First-principles data

formula & space group & method & result \\
\hline
BaNbMn$_{4}$O$_{8}$ & P4/m & PBE+U & unit cell volume (14 atoms) 182.4 Å³ \\
Zr$_{3}$Co$_{3}$Zn$_{3}$H$_{2}$ & P$\bar{6}$2m & DFT (r2SCAN) & unit cell volume 144.7 Å³; number of atoms in the cell 11 \\
Co$_{3}$Al$_{2}$Si$_{4}$ & P$\bar{3}$m1 & DFT (r2SCAN) & unit cell volume 118.7 Å³; number of formula units Z 1; volume per atom 13.19 Å³ \\
Mn2PtNi9 & P4/mmm & DFT-PBE & unit cell volume (12 atoms) 140.3 Å³ \\
SnPb$_{2}$CGe$_{2}$ & P3m1 & DFT-PBEsol & unit cell volume 147.7 Å³; number of formula units Z 1 \\
CsCl-type LaAg & Pm-3m & r2SCAN+SOC & unit cell volume 55.52 Å³; number of formula units Z 1 \\
Mo$_{3}$Sb$_{2}$Te$_{3}$ & C2/m & r2SCAN+rVV10 & unit cell volume 891.5 Å³; number of formula units Z 4 \\
In$_{2}$Ga$_{5}$N$_{5}$Sb$_{2}$ & R3m & DFT-PBEsol & unit cell volume (hexagonal axes, 42 atoms) 682.5 Å³ \\
scandium dioxide & C2/m & DFT (r2SCAN) & unit cell volume 126.4 Å³; number of atoms in the cell 12 \\
Rb3AlGa2O6 & C2/m & CAM-B3LYP & unit cell volume 306.6 Å³; number of formula units Z 2; volume per atom 12.78 Å³ \\
indium monotelluride & P$\bar{6}$m2 & PET-OMat-S+D3(BJ) (machine-learned potential) & unit cell volume 281.7 Å³; number of atoms in the cell 8 \\
ScTiNi$_{2}$ & P4/mmm & OFR2 & unit cell volume (Z = 1) 57.55 Å³ \\